Formula, Symmetry, Functional, Cell volume [Å³], Number of formula units Z
NaLiMg2V2O8, Amm2, CHGNet 0.3.0 (machine-learned potential), 334.1, 2